Calculated properties

* Ge₃SSeTe [Cm]: rev-vdW-DF2 conventional cell volume 285.0 Å³, number of atoms in the cell 12
* C2ONSF [Pca21]: r2SCAN+rVV10 unit cell volume (Z = 8) 743.0 Å³
* C6H7FO3 [P1]: r2SCAN+D3(BJ) volume of the conventional unit cell (Z = 1) 137.4 Å³
* Cd₃ZnTe₂Se₂ [Amm2]: Stillinger-Weber (force field) volume of the unit cell 469.1 Å³, number of formula units Z 2, volume per atom 29.32 Å³
* Sn₃Si₂GeO₁₂ [P2]: DFT-PBE cell volume 268.8 Å³, number of formula units Z 1
* Si₃CO₈ [C2]: MACE-MPA-0 (machine-learned potential) conventional cell volume (Z = 2) 296.0 Å³
* In₂Ga₂AsP₃ [Pm]: PET-OMat-S (machine-learned potential) unit cell volume 194.1 Å³, number of formula units Z 1
* Y5NiCu4 [P4/mmm]: DFT (r2SCAN) volume of the unit cell 204.3 Å³, number of atoms in the cell 10, volume per atom 20.43 Å³
* Mg₃ZnSe₄ [I4̄2m]: SCAN+rVV10 cell volume V 399.8 Å³, number of formula units Z 2
* NbAl₂ [P6/mmm]: DFT-PBEsol unit-cell volume (Z = 1) 48.03 Å³
* Cu₅Zn₄Sn [P4/mmm]: DFT (r2SCAN) unit cell volume 135.8 Å³, number of formula units Z 1
* ordered In₀.₅Ga₀.₅P₀.₅As₀.₅ [P3m1]: DFT-PBEsol unit-cell volume (12 atoms) 288.3 Å³
* ordered Ti₃In₀.₅Al₀.₅C [P4/mmm]: DFT (r2SCAN) unit cell volume 147.9 Å³, number of atoms in the cell 10, volume per atom 14.79 Å³
* Cs₂NiFeO₄ [I4̄]: r2SCAN+U unit cell volume (16 atoms) 291.2 Å³
* ZnBiI [Cmcm]: HSE06+D3(BJ) unit cell volume 409.7 Å³, number of atoms in the cell 12
* NiIn₃AuAg [I4/mmm]: DFT (r2SCAN) volume of the conventional unit cell 456.8 Å³, number of atoms in the cell 24
* La₁₆Ir₁₅AsO₄₈ [P1]: r2SCANh unit-cell volume (80 atoms) 1017 Å³
* BiTeF [R-3m]: hybrid DFT (HSE06) cell volume (hexagonal axes, 18 atoms) 474.6 Å³
* Zr₄TaWTc₄C₅ [Pma2]: DFT-PBEsol volume of the conventional unit cell 393.0 Å³, number of formula units Z 2, volume per atom 13.10 Å³
* NiP [P6₃/mmc]: DFT-PBE unit cell volume 50.36 Å³, number of formula units Z 2
* KRbSn₂O₃ [R3̄m]: DFT (r2SCAN) cell volume (hexagonal axes, 21 atoms) 470.5 Å³
* La15Ni8O32 [Cm]: DFT (r2SCAN) unit cell volume 1478 Å³, number of atoms in the cell 110
* NaSr7Ir4Ta4O24 [P1]: DFT (r2SCAN) conventional cell volume 500.0 Å³, number of formula units Z 1
* LiCoAsO₄ [Pc]: DFT-PBE conventional cell volume 186.8 Å³, number of atoms in the cell 14